[DFT (r2SCAN)] rhombohedral Zr3Sb2 (#166): density = 6.832 g/cm³, mean distance to the nearest neighbour = 2.975 Å, lattice constant a = 6.264 Å, lattice constant c = 22.19 Å, mean distance from the Zr site to its 11 nearest neighbours = 3.125 Å
[DFT (r2SCAN)] orthorhombic MgFe4P2 (#58): density = 5.82 g/cm³, energy above competing phases = 104 meV/atom, cohesive energy = 4.17 eV/atom, states at Fermi level = 0.34 per eV per atom
[DFT (r2SCAN)] cubic La2Y2Pt3 (#199) (remark: elastically unstable): density = 9.69 g/cm³
[DFT (r2SCAN)] tetragonal Ag2ZnSn (#123) (remark: elastically unstable): density = 8.79 g/cm³
[DFT (r2SCAN)] hexagonal URhAl (#189): density = 10.8 g/cm³
[DFT (r2SCAN)] TaOBr3 (P21/m): density = 4.23 g/cm³, cohesive energy = 4.61 eV/atom
[DFT (r2SCAN)] tetragonal CaMg8Ni4 (#139): density = 3.42 g/cm³, energy above competing phases = 56 meV/atom, cohesive energy = 2.72 eV/atom, states at Fermi level = 0.46 per eV per atom
[DFT (r2SCAN)] SrZrPbO5 (P-1): density = 6.290 g/cm³, mean distance to the nearest neighbour = 2.111 Å, lattice constant a = 5.770 Å, lattice constant b = 6.378 Å, lattice constant c = 7.710 Å, mean distance from the Sr site to its 6 nearest neighbours = 2.593 Å
[r2SCAN+rVV10] amorphous Al53Ge36Sr11 oxide (remark: a learned potential made the glass): density = 3.854 g/cm³, Young's modulus = 98.214 GPa, mean coordination of the cations = 4.846, mean bond length = 1.945 Å, formation energy = -2.637 eV/atom
[DFT (r2SCAN)] tetragonal Ni2RhPt (#123): density = 13.49 g/cm³, energy above competing phases = 25 meV/atom, cohesive energy = 5.16 eV/atom, states at Fermi level = 1.18 per eV per atom
[DFT (r2SCAN)] monoclinic K4Pd2TeSe3 (#8): density = 4.266 g/cm³, mean distance to the nearest neighbour = 2.860 Å, lattice constant a = 8.492 Å, lattice constant b = 9.852 Å, lattice constant c = 7.664 Å, β of the conventional cell = 117.0 °
[DFT (r2SCAN)] tetragonal LiCuHgSiS4 (#82): density = 4.471 g/cm³, mean distance to the nearest neighbour = 2.249 Å, lattice constant a = 5.494 Å, lattice constant c = 10.52 Å, mean distance from the Li site to its 4 nearest neighbours = 2.403 Å
[DFT (r2SCAN)] tetragonal RbTiCdAs2 (#115): density = 4.08 g/cm³, energy above competing phases = 210 meV/atom, cohesive energy = 2.99 eV/atom
[r2SCAN+rVV10] monoclinic Ti2Ni4P3 (#11): density = 6.61 g/cm³, energy above competing phases = -1 meV/atom, cohesive energy = 5.41 eV/atom, states at Fermi level = 0.54 per eV per atom
[DFT (r2SCAN)] orthorhombic Er11Co4Al9 (#65): density = 7.76 g/cm³, energy above competing phases = 11 meV/atom, states at Fermi level = 0.47 per eV per atom
[DFT (r2SCAN)] rhombohedral Ba9Pd6O2 (#148): density = 6.03 g/cm³, energy above competing phases = 50 meV/atom, cohesive energy = 3.89 eV/atom, states at Fermi level = 0.63 per eV per atom
[DFT (r2SCAN)] AuRuTe4 (P2/m): density = 8.25 g/cm³, energy above competing phases = 57 meV/atom, cohesive energy = 3.31 eV/atom, states at Fermi level = 0.40 per eV per atom
[r2SCAN+rVV10] Si0.59Al0.2Li0.12Y0.09O1.68 glass (remark: a learned potential made the glass): density = 2.690 g/cm³, Young's modulus = 79.982 GPa, mean coordination of the cations = 4.254, mean bond length = 1.798 Å, formation energy = -3.052 eV/atom
[DFT (r2SCAN)] Li2Ca4Si4O13 (P-1): density = 2.74 g/cm³, energy above competing phases = 104 meV/atom, cohesive energy = 5.96 eV/atom
[DFT (r2SCAN)] cubic ZrVFe4 (#216): density = 7.30 g/cm³
[r2SCAN+rVV10] tetragonal Sr4CaCl10 (#87): density = 3.02 g/cm³, energy above competing phases = 19 meV/atom, cohesive energy = 4.43 eV/atom
[DFT (r2SCAN)] rhombohedral EuBO3 (#167): density = 5.53 g/cm³, energy above competing phases = 62 meV/atom, cohesive energy = 6.34 eV/atom
[DFT-PBEsol] orthorhombic Rh4GaAlSn2 (#47): density = 10.27 g/cm³, mean distance to the nearest neighbour = 2.698 Å, lattice constant a = 3.410 Å, lattice constant b = 4.199 Å, lattice constant c = 8.424 Å, mean distance from the Rh site to its 8 nearest neighbours = 2.707 Å
[r2SCAN+rVV10] orthorhombic TaPd2Se4 (#26): density = 7.87 g/cm³, energy above competing phases = 36 meV/atom, cohesive energy = 4.63 eV/atom, states at Fermi level = 0.07 per eV per atom